First-principles data

GdWB₄ in Pbam, #55, 155Gd Mössbauer spectrum by r2SCAN meta-GGA → isomer shift against a source in SmPd3 (Gd) 0.53 mm/s, quadrupole coupling (Gd) -3.57 mm/s, field gradient Vzz (Gd) -8.12 ×10²¹ V/m², field gradient's asymmetry (Gd) 0.59
GdPd₂O₄ in I4₁/a, #88, 155Gd Mössbauer spectrum by r2SCAN meta-GGA → isomer shift against a source in SmPd3 (Gd) 0.52 mm/s, quadrupole coupling (Gd) 2.06 mm/s, field gradient Vzz (Gd) 4.69 ×10²¹ V/m², field gradient's asymmetry (Gd) 0.00
Cs₂RbGdF₆ in P2₁/c, #14, 155Gd Mössbauer spectrum by r2SCAN meta-GGA → isomer shift against a source in SmPd3 (Gd) 0.54 mm/s, quadrupole coupling (Gd) 0.85 mm/s, field gradient Vzz (Gd) 1.92 ×10²¹ V/m², field gradient's asymmetry (Gd) 0.32